compound & space group & functional & result & experimental value \\
\hline
Ba3SrAs2 & P-3m1 & r²SCAN & density 3.47 g/cm³; energy above competing phases 53 meV/atom; cohesive energy 3.35 eV/atom; states at Fermi level 0.52 per eV per atom & - \\
diamond cubic silicon & - & LAK & density 2.28 g/cm³; energy above competing phases 0 meV/atom & density = 2.33 g/cm³ (cubic, 298 K) \\